First-principles data

With BEEF-vdW, we obtain for tetragonal CaZrV2O8 (I-4m2) a volume of the unit cell (24 atoms) of 314.2 Å³ and a volume per atom of 13.09 Å³.

With GGA-PBE, we obtain for tetragonal HfTaN2 (P4/mmm) a unit cell volume (Z = 1) of 44.78 Å³ and a volume per atom of 11.19 Å³.

With GGA-PBEsol, we obtain for monoclinic Sr2Pd6Ga (C2/m) a unit cell volume (18 atoms) of 334.9 Å³.

Calculations on trigonal ordered WS0.75Te1.25 (P3m1) with rVV10 yield a unit cell volume (12 atoms) of 278.5 Å³.

Calculations on orthorhombic Pd5ZnAl2 (Pbam) with r²SCAN+rVV10 yield a volume of the unit cell of 225.3 Å³ and a number of atoms in the cell of 16.

With r²SCAN, we obtain for Mn2Rh4PtAlB2 (Pmc21) a unit cell volume of 252.6 Å³ and a number of formula units Z of 2.

With PET-OMat-S (machine-learned potential), we obtain for MgF2 (Fd-3m) a unit cell volume of 656.5 Å³ and a number of atoms in the cell of 24.

With vdW-DF2, we obtain for CaCu5-type LaCo5 a unit cell volume (6 atoms) of 94.49 Å³.

Calculations on orthorhombic HfZr2TiNbN5 (Imm2) with MACE-MPA-0 (machine-learned potential) yield a volume of the unit cell of 228.2 Å³, a number of formula units Z of 2 and a volume per atom of 11.41 Å³.

With r²SCAN+U, we obtain for Ca2CuWO6 (P21/c) a unit cell volume of 232.4 Å³ and a number of formula units Z of 2.

Calculations on CoSnSi2 (P21/c) with r²SCAN yield a unit cell volume of 1332 Å³ and a number of atoms in the cell of 80.

Calculations on orthorhombic indium sesquitelluride (Imm2) with GGA-PBEsol yield a unit cell volume (Z = 2) of 350.1 Å³.

With PBE+D3, we obtain for rhombohedral lithium bismuthate (R-3) a cell volume (hexagonal axes) of 385.4 Å³ and a number of atoms in the cell of 30.

With r²SCAN, we obtain for K2PtCl6-type rubidium hexachlorotitanate(IV) a volume of the conventional unit cell (Z = 4) of 994.0 Å³.

With r²SCAN, we obtain for monoclinic Na5Bi3O10 (C2/m) a unit cell volume (Z = 2) of 517.7 Å³ and a volume per atom of 14.38 Å³.

Calculations on MnAl (P4/mmm) with HSE06 (remark: doubtful) yield a unit cell volume (Z = 1) of 29.84 Å³ and a volume per atom of 14.92 Å³.

Calculations on MgScZn4 (Pmmm) with PET-OMat-S (machine-learned potential) yield a unit cell volume (Z = 1) of 104.4 Å³.

Calculations on NaLa2FeO6 (P21/c) with r²SCAN+U yield a volume of the conventional unit cell of 250.4 Å³, a number of atoms in the cell of 20 and a volume per atom of 12.52 Å³.

Calculations on rhombohedral TlYS2 (R-3m) with GGA-PBEsol yield a volume of the conventional unit cell (hexagonal axes) of 300.4 Å³ and a number of formula units Z of 3.

With r²SCAN, we obtain for monoclinic Ag3Au2Bi2 (C2/m) a cell volume V (Z = 2) of 301.8 Å³.

Calculations on triclinic ordered InGa0.5Al0.5Se1.5S1.5 (P1) with r²SCAN yield a volume of the conventional unit cell (10 atoms) of 216.9 Å³ and a volume per atom of 21.69 Å³.

With r²SCAN+rVV10, we obtain for orthorhombic CsInTe (Cmcm) a cell volume (Z = 4) of 498.1 Å³.

With HSE06, we obtain for orthorhombic Ba2AgMg (Amm2) a conventional cell volume (8 atoms) of 334.5 Å³.

With r²SCAN, we obtain for Nb4FeGa (P4/mcc) a volume of the unit cell (12 atoms) of 199.3 Å³.

Calculations on hexagonal ZrMoN2 (P-6m2) with LDA yield a volume of the unit cell (Z = 1) of 42.19 Å³ and a volume per atom of 10.55 Å³.

With MS1, we obtain for rhombohedral CsCd2BO3Cl2 (R32) a unit cell volume (hexagonal axes) of 747.2 Å³ and a number of formula units Z of 3.

With r²SCAN+rVV10, we obtain for rhombohedral LiGe3SbSe5 (R3m) a volume of the unit cell (hexagonal axes, 30 atoms) of 683.4 Å³.

With r²SCAN+D3, we obtain for hexagonal Sc2Al (P6_3/mmc) a cell volume (Z = 2) of 125.3 Å³.

Calculations on rhombohedral Zn2TiSnO6 (R3) with MACE-MPA-0 (machine-learned potential) yield a volume of the unit cell (hexagonal axes, 30 atoms) of 341.4 Å³.

With GGA-PBEsol, we obtain for tetragonal Al3PAs2 (I-4m2) a unit cell volume (Z = 2) of 264.5 Å³.

Calculations on cubic Mo3Bi (Pm-3n) with r²SCAN+rVV10 yield a volume of the unit cell of 137.1 Å³ and a number of atoms in the cell of 8.

With r²SCAN+rVV10, we obtain for orthorhombic Ba3Cd2In3 (Cmcm) a unit cell volume (Z = 4) of 1079 Å³.